{"formula": "SrIr4In2Ge4", "sg": "I-42m, #121", "xc": "r2SCAN shifted to the HSE06 gap", "calculated onset above band gap [eV]": 0.48, "onset of direct absorption at 10 per μm [eV]": 1.18, "direct absorption at 589 nm [per μm]": 24, "efficiency of an ideal solar cell 0.5 μm thick by direct absorption [%]": 9.2}
{"formula": "ordered CdTe0.8Se0.2", "sg": "P3m1, #156", "xc": "r2SCAN+rVV10 shifted to the HSE06 gap", "calculated onset above band gap [eV]": 0.21, "onset of direct absorption at 10 per μm [eV]": 2.96, "direct absorption at 589 nm [per μm]": 3.8, "efficiency of an ideal solar cell 0.5 μm thick by direct absorption [%]": 27.5}
{"formula": "Rb2Ag4S3", "sg": "C2/m, #12", "xc": "r2SCAN shifted to the HSE06 gap", "calculated onset above band gap [eV]": 0.03, "onset of direct absorption at 10 per μm [eV]": 2.45, "direct absorption at 589 nm [per μm]": 8.2, "efficiency of an ideal solar cell 0.5 μm thick by direct absorption [%]": 28.1}
{"formula": "Na2YNpTe4", "sg": "P2/m, #10", "xc": "r2SCAN+rVV10 shifted to the HSE06 gap", "calculated onset above band gap [eV]": 0.16, "onset of direct absorption at 10 per μm [eV]": 2.24, "direct absorption at 589 nm [per μm]": 5.5, "efficiency of an ideal solar cell 0.5 μm thick by direct absorption [%]": 24.9}
{"formula": "Li2BaPtCl8", "sg": "P-1", "xc": "r2SCAN+rVV10 shifted to the HSE06 gap", "calculated onset above band gap [eV]": 0.21, "onset of direct absorption at 10 per μm [eV]": 3.50, "direct absorption at 589 nm [per μm]": 0.00, "efficiency of an ideal solar cell 0.5 μm thick by direct absorption [%]": 6.1}
{"formula": "TlInI2", "sg": "Amm2, #38", "xc": "r2SCAN shifted to the HSE06 gap+SOC", "calculated onset above band gap [eV]": 0.30, "onset of direct absorption at 10 per μm [eV]": 2.38, "direct absorption at 589 nm [per μm]": 3.7, "efficiency of an ideal solar cell 0.5 μm thick by direct absorption [%]": 22.1}
{"formula": "Li2UAt6", "sg": "P-31m, #162", "xc": "r2SCAN+rVV10 shifted to the HSE06 gap", "calculated onset above band gap [eV]": 0.06, "onset of direct absorption at 10 per μm [eV]": 2.91, "direct absorption at 589 nm [per μm]": 0.00, "efficiency of an ideal solar cell 0.5 μm thick by direct absorption [%]": 12.7}
{"formula": "CaTiOsO6", "sg": "C2, #5", "xc": "r2SCAN shifted to the HSE06 gap", "calculated onset above band gap [eV]": 0.03, "onset of direct absorption at 10 per μm [eV]": 1.51, "direct absorption at 589 nm [per μm]": 0.70, "efficiency of an ideal solar cell 0.5 μm thick by direct absorption [%]": 28.8}
{"formula": "Ca2PF", "sg": "Pmmn, #59", "xc": "r2SCAN shifted to the HSE06 gap", "calculated onset above band gap [eV]": 0.02, "onset of direct absorption at 10 per μm [eV]": 3.00, "direct absorption at 589 nm [per μm]": 3.8, "efficiency of an ideal solar cell 0.5 μm thick by direct absorption [%]": 24.0}
{"formula": "Rb2PbGeCl6", "sg": "P1", "xc": "r2SCAN shifted to the HSE06 gap+SOC", "calculated onset above band gap [eV]": 0.29, "onset of direct absorption at 10 per μm [eV]": 2.76, "direct absorption at 589 nm [per μm]": 2.0, "efficiency of an ideal solar cell 0.5 μm thick by direct absorption [%]": 19.4}
{"formula": "Na3CoCr3O8", "sg": "R-3m, #166", "xc": "r2SCAN+U shifted to the HSE06 gap", "calculated onset above band gap [eV]": 0.04, "onset of direct absorption at 10 per μm [eV]": 2.52, "direct absorption at 589 nm [per μm]": 0.00, "efficiency of an ideal solar cell 0.5 μm thick by direct absorption [%]": 18.3}
{"formula": "ordered Cd0.5Zn0.5Te", "sg": "R3m, #160", "xc": "r2SCAN shifted to the HSE06 gap+SOC", "calculated onset above band gap [eV]": 0.14, "onset of direct absorption at 10 per μm [eV]": 2.86, "direct absorption at 589 nm [per μm]": 3.5, "efficiency of an ideal solar cell 0.5 μm thick by direct absorption [%]": 27.6}
{"formula": "CoInGaO4", "sg": "Imma, #74", "xc": "r2SCAN+U shifted to the HSE06 gap", "calculated onset above band gap [eV]": 1.22, "onset of direct absorption at 10 per μm [eV]": 4.37, "direct absorption at 589 nm [per μm]": 0.00, "efficiency of an ideal solar cell 0.5 μm thick by direct absorption [%]": 1.9}
{"formula": "MgNi2AsO6", "sg": "P1", "xc": "r2SCAN+U shifted to the HSE06 gap", "calculated onset above band gap [eV]": 0.03, "onset of direct absorption at 10 per μm [eV]": 2.28, "direct absorption at 589 nm [per μm]": 0.00, "efficiency of an ideal solar cell 0.5 μm thick by direct absorption [%]": 17.5}
{"formula": "CuI2Br4", "sg": "P1", "xc": "r2SCAN+rVV10 shifted to the HSE06 gap", "calculated onset above band gap [eV]": 0.18, "onset of direct absorption at 10 per μm [eV]": 1.11, "efficiency of an ideal solar cell 0.5 μm thick by direct absorption [%]": 25.8}
{"formula": "TlPuSe4", "sg": "P4/nbm, #125", "xc": "r2SCAN+rVV10 shifted to the HSE06 gap", "calculated onset above band gap [eV]": 0.18, "onset of direct absorption at 10 per μm [eV]": 2.95, "direct absorption at 589 nm [per μm]": 7.3, "efficiency of an ideal solar cell 0.5 μm thick by direct absorption [%]": 24.6}